DFT results

Compound; Space group; Functional; Result
Ag₂BeSnSe₄; No. 121; r2SCAN+rVV10; "minimum Be–Se interatomic distance 2.26 Å; minimum Sn–Se interatomic distance 2.57 Å; minimum Ag–Se interatomic distance 2.63 Å"
Ca₂FePdO₆; No. 14; r2SCAN+U; "minimum Fe–O interatomic distance 1.91 Å; minimum Pd–O interatomic distance 1.99 Å; minimum Ca–O interatomic distance 2.31 Å"
Mg₃V₂Si₄O₁₄; No. 15; r2SCAN+U; "minimum Si–O interatomic distance 1.60 Å; minimum V–O interatomic distance 1.88 Å; minimum Mg–O interatomic distance 1.97 Å"
BaYNi₁₀; No. 47; r2SCAN; "Ni–Ni nearest-neighbor distance 2.38 Å; minimum Y–Ni interatomic distance 2.78 Å; minimum Ba–Ni interatomic distance 2.94 Å"
InZr₄Se₈; No. 166; r2SCAN+rVV10; "minimum Zr–Se interatomic distance 2.69 Å; minimum In–Se interatomic distance 2.98 Å"
C17H15FO3S; P-1; r2SCAN+rVV10; "minimum C–H interatomic distance 1.08 Å; minimum C–F interatomic distance 1.34 Å; minimum C–O interatomic distance 1.36 Å; C–C nearest-neighbor distance 1.37 Å; minimum O–S interatomic distance 1.44 Å"
Ca₃Pd₂Ga₉; No. 71; r2SCAN; "Ga–Ga nearest-neighbor distance 2.57 Å; minimum Pd–Ga interatomic distance 2.63 Å; minimum Ca–Ga interatomic distance 3.07 Å"
BaAu3In4; P4/mmm; r2SCAN; "Au–Au nearest-neighbor distance 2.79 Å; minimum Au–In interatomic distance 2.84 Å; minimum Ba–Au interatomic distance 3.58 Å"